Crystal & Space group & Functional & Colour CIELAB (L*) & Colour CIELAB (a*) & Colour CIELAB (b*) & Colour CIELAB (C*) \\
\hline
Ca$_{5}$RhPd$_{2}$ & Pbam & r2SCAN & 77 & 1 & 3 & 3 \\
Ti$_{2}$Co$_{2}$Ag & P4/mbm & r2SCAN & 78 & -3 & -1 & 3 \\